Q: What does r2SCAN give for ScPtAl5 in P4/mmm?
A: The magnetic moment is 0.00 μB/formula unit.